Simulation summary

compound & space group & functional & spin-splitting energy ΔE (VB) [meV] & valence-band linear Rashba/Dresselhaus spin-splitting coefficient [eV Å] & spin-splitting energy ΔE (CB) [meV] & CB spin-splitting coefficient α [eV Å] \\
\hline
orthorhombic K3PS4 & Pnma & r2SCAN + SOC & 0.00 & 0.00 & 0.00 & 0.00 \\